[DFT (r2SCAN)] La₂NiAl₁₀ (space group I4/mmm): electrons per atom (filled shells, Al 3p) = 2.2, band centre from the Fermi level (filled shells, Al 3p) = -3.55 eV
[DFT (r2SCAN)] YNbGa (space group P4/nmm): electrons per atom (filled shells, Y 4d) = 1.9, band centre from the Fermi level (filled shells, Y 4d) = -1.68 eV, electrons per atom (filled shells, Nb 4d) = 4.2, band centre from the Fermi level (filled shells, Nb 4d) = -1.50 eV, electrons per atom (filled shells, Ga 4s) = 1.1, band centre from the Fermi level (filled shells, Ga 4s) = -6.41 eV
[DFT (r2SCAN)] ZrAgSn (space group P63mc): electrons per atom (filled shells, Zr 4d) = 3.2, band centre from the Fermi level (filled shells, Zr 4d) = -2.14 eV, electrons per atom (filled shells, Ag 4d) = 9.7, band centre from the Fermi level (filled shells, Ag 4d) = -5.85 eV, electrons per atom (filled shells, Sn 5s) = 1.4, band centre from the Fermi level (filled shells, Sn 5s) = -8.44 eV
[r²SCAN+rVV10] NaLi5At6 (space group C2/m): electrons per atom (filled shells, At 6p) = 5.7, band centre from the valence band top (filled shells, At 6p) = -1.37 eV
[r²SCAN+U] NiAmAtO₆ (space group P312): electrons per atom (filled shells, Ni 3d) = 8.2, band centre from the Fermi level (filled shells, Ni 3d) = -3.26 eV, electrons per atom (filled shells, Am 6d) = 1.3, band centre from the Fermi level (filled shells, Am 6d) = -3.82 eV, electrons per atom (filled shells, Am 5f) = 5.8, band centre from the Fermi level (filled shells, Am 5f) = -1.60 eV
[DFT (r2SCAN)] La2Ga3Sn3 (space group Pmmm): electrons per atom (filled shells, Ga 4p) = 1.7, band centre from the Fermi level (filled shells, Ga 4p) = -2.73 eV, electrons per atom (filled shells, Sn 5s) = 1.4, band centre from the Fermi level (filled shells, Sn 5s) = -7.03 eV, electrons per atom (filled shells, Sn 5p) = 2.4, band centre from the Fermi level (filled shells, Sn 5p) = -2.54 eV
[DFT (r2SCAN)] NiPd₃Au₂ (space group Cmmm): electrons per atom (filled shells, Ni 3d) = 8.7, band centre from the Fermi level (filled shells, Ni 3d) = -2.03 eV, electrons per atom (filled shells, Pd 4d) = 9.4, band centre from the Fermi level (filled shells, Pd 4d) = -2.46 eV, electrons per atom (filled shells, Au 5d) = 9.7, band centre from the Fermi level (filled shells, Au 5d) = -4.20 eV
[DFT (r2SCAN)] IrPd₃Ge₄ (space group Pm): electrons per atom (filled shells, Ge 4p) = 2.6, band centre from the Fermi level (filled shells, Ge 4p) = -4.03 eV
[r²SCAN+rVV10] C₈H₄K₂O₄ (space group P2₁/c): electrons per atom (filled shells, O 2p) = 4.8, band centre from the valence band top (filled shells, O 2p) = -2.26 eV
[r²SCAN+rVV10] Bi₄TeS₅ (space group C2/m): electrons per atom (filled shells, Bi 6s) = 1.9, band centre from the valence band top (filled shells, Bi 6s) = -10.15 eV, electrons per atom (filled shells, Bi 6p) = 2.2, electrons per atom (filled shells, Te 5s) = 1.8, band centre from the valence band top (filled shells, Te 5s) = -10.82 eV, electrons per atom (filled shells, Te 5p) = 4.4
[r²SCAN+rVV10] NaLiTeSe₃ (space group P2₁/m): electrons per atom (filled shells, Te 5s) = 2.0, band centre from the valence band top (filled shells, Te 5s) = -11.17 eV, electrons per atom (filled shells, Te 5p) = 3.2, electrons per atom (filled shells, Se 4p) = 4.8, band centre from the valence band top (filled shells, Se 4p) = -1.87 eV
[DFT (r2SCAN)] Y₂FeZnC (space group P4/mmm): electrons per atom (filled shells, C 2p) = 3.5, band centre from the Fermi level (filled shells, C 2p) = -3.07 eV
[DFT (r2SCAN)] orthorhombic SrPbO₃ (space group Pnma): electrons per atom (filled shells, Pb 6s) = 0.9, band centre from the valence band top (filled shells, Pb 6s) = -6.67 eV, electrons per atom (filled shells, Pb 6p) = 0.9, band centre from the valence band top (filled shells, Pb 6p) = -2.89 eV, electrons per atom (filled shells, O 2p) = 5.1, band centre from the valence band top (filled shells, O 2p) = -1.35 eV
[DFT (r2SCAN)] Sc₅Sb (space group P6̄2m): electrons per atom (filled shells, Sc 3d) = 1.9, band centre from the Fermi level (filled shells, Sc 3d) = -0.93 eV, electrons per atom (filled shells, Sb 5s) = 1.6, band centre from the Fermi level (filled shells, Sb 5s) = -10.03 eV, electrons per atom (filled shells, Sb 5p) = 3.9, band centre from the Fermi level (filled shells, Sb 5p) = -3.52 eV
[DFT (r2SCAN)] VTc₂Se₄ (space group P1): electrons per atom (filled shells, V 3d) = 3.9, band centre from the Fermi level (filled shells, V 3d) = -2.24 eV, electrons per atom (filled shells, Tc 4d) = 5.9, band centre from the Fermi level (filled shells, Tc 4d) = -2.98 eV, electrons per atom (filled shells, Se 4p) = 4.4, band centre from the Fermi level (filled shells, Se 4p) = -3.45 eV
[DFT (r2SCAN)] Sc₅TiIn₆ (space group Immm): electrons per atom (filled shells, In 5p) = 2.5, band centre from the Fermi level (filled shells, In 5p) = -2.65 eV